DFT results

NbCa₇Si₂N₉ [No. 2] / DFT-r2SCAN / unit cell volume (Z = 2) 525.2 Å³
PbCdNa₂ [No. 216] / r2SCAN+SOC / volume of the conventional unit cell 401.4 Å³ / number of formula units Z 4
Ti₂Th₃N₆ [No. 139] / DFT-r2SCAN / cell volume (Z = 2) 305.8 Å³
RhLaSr₂O₆ [No. 14] / DFT-r2SCAN / unit cell volume 292.2 Å³ / number of atoms in the cell 20
CrVC [No. 156] / MACE-MPA-0 (machine-learned potential) / unit cell volume 30.81 Å³ / number of formula units Z 1 / volume per atom 10.27 Å³
HgSbSe₂ [No. 156] / AM05 / cell volume 128.6 Å³ / number of formula units Z 1
GaLiSiO₄ [No. 33] / DFT-r2SCAN / volume of the conventional unit cell 332.6 Å³ / number of formula units Z 4
GaInSe₂ [No. 160] / r2SCAN+D3(BJ) / unit cell volume (hexagonal axes, 12 atoms) 322.7 Å³